{"compound": "C4H6ClCuN10", "space_group": "No. 13", "method": "r2SCAN + spin-orbit coupling", "remark": "The undoped crystal's own electrons and holes change the coefficient by 10 μV/K or more up to 10¹⁸ per cm³ at 300 K, up to 10²⁰ at 600 K and up to 10²⁰ at 900 K, and the second set's often at heavier doping and lower temperature too. Those values hang on the gap, and on giving electrons and holes the same relaxation time. r2SCAN usually makes a gap too narrow. HSE06 gives these bands a gap of 1.34 eV; The holes are so heavy that they may hop rather than move in bands, which the calculation assumes", "Seebeck coefficient at zero doping and T = 300 K [μV/K]": 259, "Seebeck coefficient at zero doping and T = 600 K [μV/K]": 223, "Seebeck coefficient at zero doping and T = 900 K [μV/K]": 178}
{"compound": "Cs2AuSb", "space_group": "No. 63", "method": "rMS-RPBEl", "atomic volume [A^3/atom]": 46.8}
{"compound": "La3ScTe6", "space_group": "No. 58", "method": "r2SCAN+rVV10", "number of electrons in occupied 5d states per La atom": 1.9, "number of electrons in occupied 4f states per La atom": 0.2, "centre of gravity of the occupied La 4f states with respect to the top of the valence band [eV]": -1.73, "number of electrons in occupied 3d states per Sc atom": 1.7, "centre of gravity of the occupied Sc 3d states with respect to the top of the valence band [eV]": -2.43, "number of electrons in occupied 5s states per Te atom": 1.7}
{"compound": "ordered Ga0.6Al0.4As0.8Sb0.2 (010)", "space_group": "No. 8", "system": "8.2 Å thin film", "method": "HSE06", "surface energy per unit area [J/m²]": 0.66}
{"compound": "ZnSbF5", "space_group": "No. 14", "method": "r2SCAN", "number of electrons in occupied 2p states per F atom": 5.7, "centre of gravity of the occupied F 2p states with respect to the top of the valence band [eV]": -3.75}
{"compound": "a-SiO2/mostly crystalline HfO2 interface with a 75/25 P/In mixed-oxide layer", "method": "r2SCAN with HSE06's opening", "remark": "a learned potential made the glass", "calculated slab band gap [eV]": 4.467}
{"compound": "sodium lithium carbonate", "space_group": "No. 189", "method": "r2SCAN", "conduction-band effective mass [mₑ]": 0.66}
{"compound": "gamma-trigermanium tetranitride", "space_group": "No. 227", "method": "r2SCAN", "bulk/shear modulus ratio": 1.36, "longitudinal elastic wave velocity (v_l) [km/s]": 8.64, "S-wave velocity V_S [km/s]": 5.26, "mean sound speed [km/s]": 5.81, "Θ_D [K]": 806, "κ_ph,min [W m⁻¹ K⁻¹]": 2.3}
{"compound": "disilicon dinitride oxide", "space_group": "No. 36", "system": "B replacing Si", "method": "HSE06", "remark": "further charges may be stable", "ZPL (e⁻ capture at q = 0) [eV]": 5.53, "Franck-Condon shift d_FC for capture of an electron by a center of charge 0 [eV]": 1.04, "mean phonon energy E_ph for capture of an electron by the 0 charge state [meV]": 103, "HR factor S, lower limit (e⁻ capture, charge state 0)": 10.1, "classical energy barrier to non-radiative electron capture by the defect in charge state 0 [eV]": 4.84, "peak photon energy emitted if electron capture by the 0 charge state is radiative [eV]": 4.49}
{"compound": "LaMgSn2", "space_group": "No. 121", "system": "free holes", "method": "r2SCAN + spin-orbit coupling", "remark": "The undoped crystal's own electrons and holes change the coefficient by 10 μV/K or more up to 10²¹ per cm³ at 300 K, up to 10²¹ at 600 K and up to 10²¹ at 900 K, and the second set's often at heavier doping and lower temperature too. Those values hang on the overlap, and on giving electrons and holes the same relaxation time. r2SCAN can close a real gap. HSE06 gives these bands no gap", "(PF/τ)_max (300 K) [×10¹⁰ W/(m K² s)]": 1.4, "(PF/τ)_max (600 K) [×10¹⁰ W/(m K² s)]": 4.4, "(PF/τ)_max (900 K) [×10¹⁰ W/(m K² s)]": 6.2}
{"compound": "LaZn3P3", "space_group": "No. 176", "method": "r2SCAN shifted to the HSE06 gap", "calculated energy difference ΔE (absorption onset minus band gap) [eV]": 0.48, "photon energy at which the direct absorption coefficient reaches 10 μm⁻¹ [eV]": 1.95, "linear absorption coefficient (direct transitions, 589 nm) [per μm]": 11, "ideal solar cell efficiency η (thickness L = 0.5 μm, direct absorption) [%]": 19.5}
{"compound": "CrTa2Se6 (20-1)", "space_group": "No. 12", "system": "terminated by 3 Se, with CrTa2 beneath", "method": "r2SCAN+rVV10", "work of cleavage [meV Å⁻²]": 21.4, "mean in-plane tensile surface stress [N/m]": 0.0}